Calculated properties

Crystal	Space group	Case	Theory	Remark	Result
film of cubic ZnTe(110) on cubic InAs(110), coincidence cell 2	-	-	r2SCAN+rVV10	-	work of separation 0.45 J/m²; shortest distance across 2.44 Å; interface dipole 0.05 eV
AgMg2InSe4	I-42m	Sm on Ag's site, in the growth that favours it most	r2SCAN+rVV10 with HSE06 band edges	further charges may be stable	formation energy with Fermi level at valence band top (charge +2) -0.24 eV; formation energy with Fermi level at valence band top (charge 0) 3.37 eV
InO₆SnSr₂	P2₁/c	-	r2SCAN	-	magnetisation 0.084 T; spin polarisation at Fermi level -100 %
Ag₂AlGaY	P4/nmm	-	EV93	-	density of states within about 0.2 eV of the Fermi level 0.537 states/eV per atom
Ga₂In₂S₃Se	P3m1	at 3 GPa	HISS	-	theoretical band gap 2.0 eV
Ca₄Po₃Te	Pm3̄m	+3.6% biaxial strain in the (001) plane, other dimensions held	DD-r2SCANH	-	theoretical smallest direct gap 2.795 eV
F₄Mo	Fmmm	-	r2SCAN+U+rVV10	-	theoretical least direct gap 1.65 eV
HfIr₆Sc₄Ti	C2/m	-0.5% biaxial strain in the (100) plane	HSE06	-	theoretical band gap 0.0 eV